First-principles data

Experiment gives PuNi (Cmcm) a density of 12.9 g/cm³ (TlI type, X-ray). We ran r2SCAN on PuNi (Cmcm) and found that its crystallographic density Dx is 12.82 g cm⁻³ and its E_coh is 4.15 eV per atom.